crystal & symmetry & method & result \\
\hline
Hf2MoB2 & Immm, #71 & DFT-r2SCAN & electrons per atom (filled shells, Hf 5d) 2.9; band centre from the Fermi level (filled shells, Hf 5d) -2.47 eV; electrons per atom (filled shells, Mo 4d) 5.3; band centre from the Fermi level (filled shells, Mo 4d) -2.26 eV; electrons per atom (filled shells, B 2p) 2.5; band centre from the Fermi level (filled shells, B 2p) -3.32 eV \\
MnCoRuAl & F-43m, #216 & DFT-r2SCAN & electrons per atom (filled shells, Mn 3d) 5.6; band centre from the Fermi level (filled shells, Mn 3d) -2.55 eV; electrons per atom (filled shells, Co 3d) 7.9; band centre from the Fermi level (filled shells, Co 3d) -1.82 eV; electrons per atom (filled shells, Ru 4d) 7.6; band centre from the Fermi level (filled shells, Ru 4d) -2.55 eV \\
Cu2HgGeSe2S2 & Fmm2 & DFT-r2SCAN & electrons per atom (filled shells, Ge 4p) 2.2; electrons per atom (filled shells, Se 4p) 4.7; band centre from the valence band top (filled shells, Se 4p) -3.62 eV; electrons per atom (filled shells, S 3p) 4.8; band centre from the valence band top (filled shells, S 3p) -4.12 eV \\
LaRuPN & P4/nmm, #129 & DFT-r2SCAN & electrons per atom (filled shells, La 5d) 1.7; band centre from the Fermi level (filled shells, La 5d) -3.51 eV; electrons per atom (filled shells, La 4f) 0.2; band centre from the Fermi level (filled shells, La 4f) -2.65 eV; electrons per atom (filled shells, Ru 4d) 7.5; band centre from the Fermi level (filled shells, Ru 4d) -3.11 eV \\
SrPdAuGa2 & I-4m2, #119 & DFT-r2SCAN & electrons per atom (filled shells, Pd 4d) 9.4; band centre from the Fermi level (filled shells, Pd 4d) -3.09 eV; electrons per atom (filled shells, Au 5d) 9.6; band centre from the Fermi level (filled shells, Au 5d) -5.11 eV; electrons per atom (filled shells, Ga 4s) 1.3; band centre from the Fermi level (filled shells, Ga 4s) -6.54 eV \\
C6H4CdNO5P & P21/c, #14 & r2SCAN+rVV10 & electrons per atom (filled shells, N 2p) 3.6; band centre from the valence band top (filled shells, N 2p) -4.33 eV; electrons per atom (filled shells, H 1s) 0.6; band centre from the valence band top (filled shells, H 1s) -6.32 eV; electrons per atom (filled shells, Cd 4d) 10; band centre from the valence band top (filled shells, Cd 4d) -5.94 eV \\
Sr2CdAs2 & Cmc21, #36 & r2SCAN+rVV10 & electrons per atom (filled shells, Cd 4d) 10; band centre from the valence band top (filled shells, Cd 4d) -8.64 eV; electrons per atom (filled shells, As 4s) 1.8; band centre from the valence band top (filled shells, As 4s) -9.93 eV; electrons per atom (filled shells, As 4p) 4.8; band centre from the valence band top (filled shells, As 4p) -1.59 eV \\
CoAs2O6 & P-31m & r2SCAN+U & electrons per atom (filled shells, Co 3d) 7.2; band centre from the valence band top (filled shells, Co 3d) -2.15 eV; electrons per atom (filled shells, As 4s) 0.7; band centre from the valence band top (filled shells, As 4s) -10.02 eV; electrons per atom (filled shells, As 4p) 1.2; band centre from the valence band top (filled shells, As 4p) -5.93 eV \\